DFT results

crystal & space group & theory & remark & result \\
\hline
CdLi$_2$SiSe$_3$Te & No. 8 & WC & - & unit cell volume (Z = 2) 402.6 Å³; volume per atom 25.16 Å³ \\
GeGaF$_5$ & No. 15 & SevenNet-0 (machine-learned potential) & doubtful: it relaxed to a cell whose proportions differ from the given one's by over 8% & unit cell volume 416.3 Å³; number of formula units Z 4 \\
TiNiSb$_2$O$_8$ & No. 65 & r2SCAN & - & conventional cell volume (24 atoms) 264.8 Å³; volume per atom 11.03 Å³ \\
PuRb$_2$CsF$_6$ & No. 14 & r2SCAN & - & volume of the conventional unit cell (20 atoms) 462.6 Å³; volume per atom 23.13 Å³ \\
AlGa$_3$N$_4$ & No. 156 & r2SCAN & - & volume of the unit cell (8 atoms) 89.42 Å³; volume per atom 11.18 Å³ \\
Sn$_9$Au$_7$Sr$_4$ & No. 115 & r2SCAN & - & unit-cell volume 515.0 Å³; number of atoms in the cell 20; volume per atom 25.75 Å³ \\
Mg$_4$TeS$_3$ & No. 221 & r2SCAN & - & conventional cell volume 159.9 Å³; number of formula units Z 1 \\
TiZrO$_4$ & No. 13 & LDA & - & cell volume (12 atoms) 149.3 Å³ \\
MgSrF$_4$ & No. 4 & r2SCAN+rVV10 & - & volume of the conventional unit cell 936.7 Å³; number of formula units Z 12 \\
Al$_3$Co$_3$CuTa$_2$ & No. 38 & MACE-MPA-0 (machine-learned potential) & - & unit cell volume 245.5 Å³; number of formula units Z 2; volume per atom 13.64 Å³ \\
chalcopyrite SnMgSb$_2$ & - & HSE06+D3 & - & unit cell volume (16 atoms) 526.2 Å³ \\
Ni$_2$LaAs$_2$ & No. 164 & PET-OMat-S (machine-learned potential) & - & cell volume 95.94 Å³; number of atoms in the cell 5 \\